First-principles data

Zr$_3$Ir$_2$AuZn$_3$ (P$\bar{6}$2m) by r2SCAN -> interband ε$_2$ at 0.5 eV 121, interband ε$_2$ at 0.75 eV 66, interband ε$_2$ at 1 eV 28, interband ε$_2$ at 1.25 eV 19, interband ε$_2$ at 1.5 eV 16, interband ε$_2$ at 2 eV 24
amorphous Ti86La14 oxide by r²SCAN+rVV10 (remark: a learned potential made the glass) -> isochoric specific heat capacity from harmonic phonons at 100 K 0.221 J/(g K), isochoric specific heat capacity from harmonic phonons at 150 K 0.352 J/(g K), isochoric specific heat capacity from harmonic phonons at 200 K 0.456 J/(g K), isochoric specific heat capacity from harmonic phonons at 250 K 0.534 J/(g K), isochoric specific heat capacity from harmonic phonons at 300 K 0.592 J/(g K), isochoric specific heat capacity from harmonic phonons at 400 K 0.666 J/(g K)